DFT results

We ran r2SCAN on La2PdAl6Si4 in R-3m and found that its absorption of a small sphere in water (400 to 700 nm) is 12 μm²/μm³ and its absorption of a small sphere in water (700 to 1350 nm) is 5.8 μm²/μm³.